rhombohedral Y3InGaN5 [R3m] | r²SCAN+rVV10 | unit cell volume (hexagonal axes, 30 atoms) 391.6 Å³ | volume per atom 13.05 Å³
tetragonal HfS2 [P4_2/nmc] | DFT (LDA) | cell volume V (6 atoms) 115.6 Å³
YMn3Si2 [C2/m] | DFT (r2SCAN) | unit cell volume (Z = 4) 390.0 Å³
tetragonal CsK4Cl5 [I4/mmm] | r²SCAN+rVV10 | unit cell volume 661.4 Å³ | number of atoms in the cell 20